Simulation summary

Q: What does DFT-r2SCAN give for SrIr2In3 [P6/mmm]?
A: The total magnetization is 0.00 μB per formula unit.

Task: estimate the rSCAN result for L10 NiFe [P4/mmm].
Answer: total magnetization 3.46 μB per formula unit

Task: estimate the DFT-r2SCAN result for Mg2AlB2 [R-3m].
Answer: total magnetization 0.00 μB per formula unit

Task: estimate the r²SCANh result for Y<sub>2</sub>PtZrO<sub>6</sub> [C2/m, no. 12].
Answer: total magnetization 0.00 μB per formula unit

Q: What does DFT-PBEsol give for InSn<sub>3</sub> [P-4m2, no. 115]?
A: The total magnetization is 0.00 μB per formula unit.

Q: What does mBEEF give for Co<sub>7</sub>PdNi<sub>2</sub> [P3m1, no. 156] (remark: another spin order may be lower)?
A: The total magnetization is 14.42 μB per formula unit.

Task: estimate the r²SCAN+rVV10 result for LiZn3Sc2S6 [R3m].
Answer: total magnetization 0.00 μB per formula unit

Task: estimate the DFT-r2SCAN result for Y2Ti2Si3 [Pnma].
Answer: total magnetization 0.00 μB per formula unit

Task: estimate the DFT-r2SCAN result for MnIr<sub>2</sub> [Cm, no. 8].
Answer: total magnetization 0.00 μB per formula unit

Q: What does DFT-r2SCAN give for CaRuO4 [Pbcn]?
A: The total magnetization is 0.00 μB per formula unit.

Q: What does DFT-r2SCAN give for In<sub>6</sub>O<sub>8</sub>(O<sub>2</sub>) [P2<sub>1</sub>/c, no. 14]?
A: The total magnetization is 0.00 μB per formula unit.

Task: estimate the r²SCAN+rVV10 result for ThCuSi [P6<sub>3</sub>/mmc, no. 194].
Answer: total magnetization 0.5 μB per formula unit